According to r2SCAN, LiCsI2(100) [Immm] (t_film = 11.7 Å) has a surface electron affinity χ of 1.41 eV.